First-principles data

- TiZr₂I₆ (space group P2₁/m, no. 11): r2SCAN+rVV10 unit cell volume 580.1 Å³, number of atoms in the cell 18
- Ga₂In (space group I4₁/amd, no. 141): vdW-DF-cx unit cell volume (12 atoms) 258.6 Å³
- monoclinic Gd₂O₃: r2SCAN+rVV10 unit cell volume (Z = 6) 429.3 Å³
- BiTiSr₂Se₆ (space group R-3, no. 148): PBEsol unit cell volume (hexagonal axes) 816.5 Å³, number of atoms in the cell 30
- HgCdSe₂ (space group P-4m2, no. 115): PBE unit cell volume 120.8 Å³, number of formula units Z 1, volume per atom 30.19 Å³
- GaAl₅N₆ (space group P31m, no. 157): PBEsol unit cell volume (12 atoms) 127.4 Å³, volume per atom 10.61 Å³
- CaC2-type YC₂: HISS unit cell volume 82.76 Å³, number of formula units Z 2
- Sr2BiAsO6 (space group I4/m): MACE-MPA-0+D3(BJ) (machine-learned potential) unit cell volume (Z = 2) 276.9 Å³
- Ni₂Ti₂ZrSi₃ (space group Pm, no. 6): LAK unit cell volume 119.8 Å³, number of formula units Z 1
- Tl2MnSnTe4 (space group I-42m): PBEsol unit cell volume 485.5 Å³, number of atoms in the cell 16
- AgPt3 (space group Pmmm): r2SCAN+rVV10 unit cell volume 61.88 Å³, number of formula units Z 1, volume per atom 15.47 Å³
- L12 Cu₃Pd (space group Pm-3m, no. 221): r²SCAN unit cell volume 49.56 Å³, number of atoms in the cell 4
- Fe3Si (space group I4/mmm): r²SCAN unit cell volume 184.8 Å³, number of formula units Z 4
- LuCu6O8 (space group Fm-3m): HSE06 unit cell volume (Z = 4) 778.6 Å³, volume per atom 12.98 Å³
- δ-HfN: LAK unit cell volume 93.93 Å³, number of atoms in the cell 8
- HfZnF₆ (space group Fm-3m, no. 225): r²SCAN unit cell volume (Z = 4) 517.4 Å³, volume per atom 16.17 Å³